According to GGA-PBEsol, Al$_{4}$Zn$_{4}$Ag$_{3}$ (P$\bar{1}$) has a lowest optical phonon at the zone centre (negative if imaginary) of 62.73 cm⁻¹.